Calculated properties

With GGA-PBEsol, we obtain for a (001)-oriented surface of AlDyO3 (space group Pnma) (10.3 Å thick film) (remark: doubtful) a valence band maximum below the vacuum level of 4.73 eV. With r²SCAN, we obtain for HfTiMo2N2 (space group Imma) a density of states N(E) averaged over approximately EF ± 0.4 eV of 0.467 states/eV per atom, a Voigt–Reuss–Hill shear modulus of 146.2 GPa, an E_Hill of 370.2 GPa, a ΔE_mix vs. P4/nmm HfMoN and P4/nmm TiMoN of 18.42 meV atom⁻¹, a νH of 0.266 and a longitudinal wave velocity of the polycrystalline aggregate of 6.816 km s⁻¹. Calculations on SnGa2ZnN4 (space group Pmm2) with GGA-PBEsol yield a lowest optical phonon frequency at Γ (imaginary shown as negative) of 113.1 cm^-1, a lattice thermal conductivity at 300 K, averaged over x, y and z of 54.72 W/(m K) and a lattice thermal conductivity (κxx + κyy + κzz)/3 at 300 K with one isotope per element of 61.46 W/(m K). With HSE, we obtain for V3CN2 (space group Amm2) (remark: doubtful: it includes the strain energy of another functional's geometry) a heat of formation of -0.80 eV atom⁻¹. Calculations on orthorhombic Ca3VN3 (010) on top of orthorhombic RuP2 (010) with r2SCAN+rVV10 yield a separation work of 1.00 J/m², a shortest interfacial contact distance of 2.85 Å and an interface dipole of -2.63 eV. Calculations on CsVO5P (space group P212121) with r2SCAN+U and HSE06 yield a highest electromechanical coupling k² in the thickness-shear mode of 0.6 %, a max. e31,f (clamped film) of 0.08 C/m2 and a maximum harvesting FOM (e31,f)²/(ε_0ε_r) of 0.13 GPa. Calculations on Np2CaRb3O9 (space group P3m1) with r2SCAN+U yield an E_hull of 58 meV atom⁻¹ and a ρ_calc of 6.28 g/cm³. With PET-OMAD-S (machine-learned potential), we obtain for PbCa3F8 (space group Pm-3m) (+1.6% equibiaxial strain in (001)) a V/N of 14.5 A^3/atom.